Calculated properties

- Ru2ZrSn (space group P4/mmm): r2SCAN real part of the dielectric constant at a wavelength of 633 nm 17, optical dielectric constant (imaginary part, 633 nm) 19
- SrCa<sub>2</sub>LaTe<sub>4</sub>(001) surface (space group P2/m, #10), terminated by half a layer of SrCa over 2 Te: r²SCAN+rVV10 work function Φ 2.7 eV
- cubic TiN(100) deposited on chalcopyrite MgGeAs<sub>2</sub>(001): r²SCAN+rVV10 (remark: this method failed a lab check: work of separation) work of separation W<sub>sep</sub> 1.10 J m⁻²
- Bi<sub>2</sub>InO<sub>4</sub>F (space group C2/m, #12), -1.6% biaxial strain in the (001) plane: HSE06 theoretical direct band gap 3.485 eV, median of the optical transition energies 7.608 eV
- Ga<sub>2</sub>AlAsTe<sub>3</sub> (space group Cm, #8): PBEsol formation energy -0.3 eV per atom
- ordered W<sub>0.25</sub>Mo<sub>0.75</sub>B (space group Imm2, #44): r2SCAN zz component of the W electric-field-gradient tensor in its principal axis system -3.39 ×10²¹ V/m², η of the EFG at W 0.42
- RaAgSF (space group P4/nmm): PET-MAD-S 1.6 (machine-learned potential) single-crystal elastic constant C44 21.22 GPa, ν<sub>VRH</sub> 0.337, polycrystalline longitudinal elastic wave velocity v<sub>l</sub> 3.268 km/s, shear sound speed (polycrystalline) 1.621 km/s, elastic Debye temperature θ<sub>D</sub> 190.3 K
- La5ZnSi2 (space group I4/mcm): r2SCAN resistivity–mean free path product along the worst axis 39.4 ×10⁻¹⁶ Ω m², current spin polarisation P -14 %